DFT results

Formula & Space group & Theory & Result \\
\hline
Ru₄GeSn₃ & R3 & PBEsol & conventional cell volume (hexagonal axes) 389.5 Å³; number of formula units Z 3 \\
ZrTiGe & I4/mmm & SevenNet-l3i5 (machine-learned potential) & conventional cell volume 220.9 Å³; number of formula units Z 4 \\
Rb₂LiHgF₆ & Fm-3m & LDA & conventional cell volume (Z = 4) 563.9 Å³ \\
MgScZrIr & F-43m & SevenNet-l3i5+D3(BJ) (machine-learned potential) & conventional cell volume 292.8 Å³; number of atoms in the cell 16; volume per atom 18.30 Å³ \\
Pb₂CaNAs & P4/mmm & PET-OMat-S (machine-learned potential) & conventional cell volume (5 atoms) 121.1 Å³; volume per atom 24.21 Å³ \\
caesium metaphosphate & P2₁/c & r2SCAN & conventional cell volume (Z = 4) 373.6 Å³; volume per atom 18.68 Å³ \\
Pb₂Sn₂TeS₂Se & Cm & HSE06 & conventional cell volume 455.2 Å³; number of atoms in the cell 16 \\
KLiZnTe₂ & I-4m2 & PBEsol & conventional cell volume (Z = 2) 276.0 Å³ \\
Rb₂PdAs₂ & Cmcm & r2SCAN & conventional cell volume 655.0 Å³; number of atoms in the cell 20; volume per atom 32.75 Å³ \\
VFePt₃Ni₃ & P-4m2 & PBE & conventional cell volume (8 atoms) 105.3 Å³; volume per atom 13.16 Å³ \\
TaW₃Se₈ & Imm2 & rev-vdW-DF2 & conventional cell volume 501.5 Å³; number of atoms in the cell 24; volume per atom 20.89 Å³ \\
CaLa₄Ag₅ & P4/mmm & r2SCAN & conventional cell volume (10 atoms) 272.9 Å³ \\
Sr₂TiVTe₆ & P-3m1 & PBE & conventional cell volume 311.5 Å³; number of atoms in the cell 10 \\
MgLa4Zn & P4/mmm & BEEF-vdW & conventional cell volume 192.8 Å³; number of atoms in the cell 6 \\
Sr₃Al₂P₄ & C2/c & r2SCAN & conventional cell volume (Z = 4) 897.8 Å³; volume per atom 24.94 Å³ \\
Sc₂CuAgSn₂S₆ & Cm & r²SCAN+rVV10 & conventional cell volume (24 atoms) 506.4 Å³ \\